First-principles data

Within hybrid DFT (HSE06), ordered Sn₁.₅Si₂.₅Pb₃ (R3m, #160) is found to have a calculated E_gap of 0.00 eV.
Within hybrid DFT (HSE06), C₁₇H₁₅N₃O₄S (P1̄, #2) is found to have a calculated E_gap of 2.93 eV.
YSc₂InN₄ (P4mm, #99) (ε_biax = +1.5% in the (001) plane) was studied in MS0, where its calculated E_gap equals 0.96 eV.
Bi₂O₂Se (bismuth oxyselenide) (I4/mmm, #139) (under uniaxial strain of -1.5% in the [100] direction) was studied in PBEsol+D3(BJ), where its calculated E_gap equals 0.36 eV.
Within hybrid DFT (HSE06), Y₆CuS₄ (Cmcm, #63) is found to have a calculated E_gap of 0.00 eV.
Within HSE06+D3, (C₆H₁₆O₂N₄)F₂ (P2₁/c, #14) is found to have a calculated E_gap of 5.01 eV.
Fe2UI8 (C2/m) was studied in r²SCAN+U+rVV10, where its calculated E_gap equals 0.86 eV.
Li₂SrCaCl₆ (R3, #146) was studied in hybrid DFT (HSE06), where its calculated E_gap equals 6.99 eV.